Compound & Space group & Functional & Result \\
\hline
Ba$_2$SrZr$_2$HfO$_9$ & P$\bar{3}$m1, no. 164 & DFT-PBEsol & volume of the conventional unit cell (15 atoms) 215.1 Å³; volume per atom 14.34 Å³ \\
Li$_2$SiF$_6$ & P312, no. 149 & DFT-PBE & volume of the conventional unit cell (Z = 1) 93.78 Å³ \\
Sr$_2$TiSnO$_6$ & I4/m, no. 87 & MACE-MPA-0 (machine-learned potential) & volume of the conventional unit cell 258.4 Å³; number of atoms in the cell 20 \\
Hf$_2$Ga & I4/mcm, no. 140 & PET-MAD-S 1.6 (machine-learned potential) & volume of the conventional unit cell 234.5 Å³; number of formula units Z 4; volume per atom 19.54 Å³ \\